Computed values

MgRhF<sub>6</sub> (P312, #149); r²SCAN and HSE06 (remark: signs depend on the cell's orientation); piezoelectric matrix element d<sub>14</sub> (strain-charge form) -7.2 pC/N; piezoelectric matrix element d<sub>22</sub> (strain-charge form) 3.1 pC/N
LiIn2AsSe2 (I-4m2); DD-r²SCANH with spin-orbit coupling; computed E<sub>gap</sub> 1.63 eV
LaAu<sub>3</sub>(CN)<sub>6</sub>·3H<sub>2</sub>O (P6<sub>3</sub>/mcm, #193); r²SCAN+rVV10; N NQCC (absolute value) 3.35 MHz; highest nuclear quadrupole resonance frequency of nitrogen 2.58 MHz; principal EFG component V<sub>zz</sub> at the H site 3.74 ×10²¹ V/m²; electric field gradient asymmetry η at the hydrogen nucleus 0.14; H NQCC (absolute value) 0.258 MHz; highest nuclear quadrupole resonance frequency of hydrogen 0.203 MHz
Ba<sub>2</sub>Zn<sub>3</sub>Sn<sub>4</sub>Ge (P-4m2, #115); r2SCAN; average Bader volume of Ba 27.9 Å³; average Bader volume of Zn 19.9 Å³; average Bader volume of Sn 30.5 Å³; average Bader volume of Ge 24.8 Å³